- scheelite-type LuVO4 in I41/a: r²SCAN averaged Lu self-IFC 195 N/m, averaged V self-IFC 711 N/m, averaged O self-IFC 239 N/m
- Li2Sn(OH)6·2H2O in P21/c, No. 14: r2SCAN+rVV10 averaged Li self-IFC 84 N/m, averaged Sn self-IFC 457 N/m, averaged O self-IFC 406 N/m, averaged H self-IFC 242 N/m
- YSeO3F in P21/c, No. 14: r²SCAN averaged Y self-IFC 222 N/m, averaged Se self-IFC 547 N/m, averaged O self-IFC 224 N/m, averaged F self-IFC 109 N/m
- Na3VO4·3H2O in R3: r²SCAN averaged Na self-IFC 57 N/m, averaged V self-IFC 803 N/m, averaged O self-IFC 349 N/m, averaged H self-IFC 242 N/m
- GaLiCs2F6 in P-3m1, No. 164: r²SCAN averaged Cs self-IFC 34 N/m, averaged Li self-IFC 62 N/m, averaged Ga self-IFC 391 N/m, averaged F self-IFC 105 N/m
- σ-AlTa2: r²SCAN averaged Ta self-IFC 204 N/m, averaged Al self-IFC 157 N/m
- monoclinic strontium acetylide: r²SCAN averaged Sr self-IFC 88 N/m, averaged C self-IFC 467 N/m
- η-Ni3W3C: r²SCAN averaged W self-IFC 220 N/m, averaged Ni self-IFC 208 N/m, averaged C self-IFC 241 N/m
- Au4Ti in I4/m, No. 87: r²SCAN averaged Ti self-IFC 109 N/m, averaged Au self-IFC 119 N/m
- IrPSe in Pca21, No. 29: r²SCAN averaged Ir self-IFC 339 N/m, averaged P self-IFC 277 N/m, averaged Se self-IFC 234 N/m
- Mn2ZnGeO6 in R3, No. 146: r2SCAN+U averaged Zn self-IFC 134 N/m, averaged Mn self-IFC 310 N/m, averaged Ge self-IFC 397 N/m, averaged O self-IFC 220 N/m
- C9H14AgN5S3 in P63/m, No. 176: r2SCAN+rVV10 averaged Ag self-IFC 26 N/m, averaged C self-IFC 805 N/m, averaged N self-IFC 691 N/m, averaged H self-IFC 241 N/m, averaged S self-IFC 213 N/m
- C7H7CoNO6 in C2/c: r2SCAN+rVV10 averaged N self-IFC 624 N/m, averaged H self-IFC 249 N/m, averaged Co self-IFC 172 N/m, averaged C self-IFC 819 N/m, averaged O self-IFC 467 N/m
- Zn2MoO4(TeO3) in P21: r²SCAN averaged Zn self-IFC 150 N/m, averaged Mo self-IFC 948 N/m, averaged Te self-IFC 477 N/m, averaged O self-IFC 242 N/m
- Cu7Ni in Fm-3m, No. 225: r²SCAN averaged Ni self-IFC 134 N/m, averaged Cu self-IFC 128 N/m
- ruarsite (RuAsS) in P21/c: r²SCAN averaged Ru self-IFC 331 N/m, averaged As self-IFC 208 N/m, averaged S self-IFC 237 N/m
- AgTlS in Pnma, No. 62: r²SCAN averaged Tl self-IFC 25 N/m, averaged Ag self-IFC 51 N/m, averaged S self-IFC 78 N/m
- MnGdGe2O7 in Cmme, No. 67: r2SCAN+U averaged Gd self-IFC 238 N/m, averaged Mn self-IFC 313 N/m, averaged Ge self-IFC 525 N/m, averaged O self-IFC 254 N/m
- Zr3N2 in Immm, No. 71: r²SCAN averaged Zr self-IFC 218 N/m, averaged N self-IFC 191 N/m
- CaIn2Te4 in I422: r2SCAN+rVV10 averaged Ca self-IFC 21 N/m, averaged In self-IFC 117 N/m, averaged Te self-IFC 83 N/m
- PtMn3 in P-4m2, No. 115: r²SCAN averaged Mn self-IFC 118 N/m, averaged Pt self-IFC 142 N/m
- OsCrSr2O6 in R-3, No. 148: r2SCAN+U averaged Sr self-IFC 104 N/m, averaged Cr self-IFC 314 N/m, averaged Os self-IFC 651 N/m, averaged O self-IFC 207 N/m
- KSn(C2O4)F in P21/c: r2SCAN+rVV10 averaged K self-IFC 41 N/m, averaged Sn self-IFC 172 N/m, averaged C self-IFC 857 N/m, averaged O self-IFC 416 N/m, averaged F self-IFC 94 N/m
- sulfur(II) chloride (SCl2) in P212121, No. 19: r2SCAN+rVV10 averaged S self-IFC 170 N/m, averaged Cl self-IFC 98 N/m